First-principles data

r²SCAN with independent particles and HSE06's gap, where absorption reaches 1 per μm run on BeCu2SiTe4 (I-42m) (remark: by direct transitions alone, 0.35 eV above the indirect gap) finished: threshold energy hν for an absorption coefficient of 1 per micron = 1.26 eV
r²SCAN+U with independent particles and r²SCAN+U's gap, where absorption reaches 1 per μm run on CuBa2TeO6 (C2/m) (remark: by direct transitions alone, 0.24 eV above the indirect gap) finished: threshold energy hν for an absorption coefficient of 1 per micron = 2.09 eV